HSE06 gives Y₂N (R3̄m) a cell volume (hexagonal axes) of 376.7 Å³ and a number of atoms in the cell of 18.